Task: estimate the DD-RSH-CAM result for an oxygen vacancy (V_O) in monoclinic Y₃ONS₂ (C2/m) (remark: further charges may be stable).
Answer: transition level ε(2+/+) measured from the VBM 2.37 eV, transition level ε(2+/+) measured down from the CBM 1.44 eV, transition level ε(+/0) measured from the VBM 3.14 eV and transition level ε(+/0) measured down from the CBM 0.66 eV

Task: estimate the HSE06 hybrid DFT result for manganese substituting for zirconium (Mn_Zr) in monoclinic La₂Zr₂O₇ (C2/m).
Answer: transition level ε(2+/+) measured from the VBM 0.34 eV, transition level ε(2+/+) measured down from the CBM 5.30 eV, transition level ε(+/0) measured from the VBM 2.16 eV, transition level ε(+/0) measured down from the CBM 3.48 eV, transition level ε(0/-) measured from the VBM 2.34 eV and transition level ε(0/-) measured down from the CBM 3.30 eV

Task: estimate the HSE06 hybrid DFT result for Si on P's site in SrIn2P2 (P63/mmc).
Answer: transition level ε(0/-) measured from the VBM 0.01 eV and transition level ε(0/-) measured down from the CBM 1.01 eV

Q: What does r²SCAN with HSE06 band edges give for fluorine substituting for oxygen (F_O) in trigonal ordered Ge₀.₂₅Si₀.₇₅O₂ (P3₂21) (site 6c at 0.06 0.85 0.56) (remark: further charges may be stable)?
A: The transition level ε(+/-) measured from the VBM is 4.23 eV and the transition level ε(+/-) measured down from the CBM is 2.74 eV.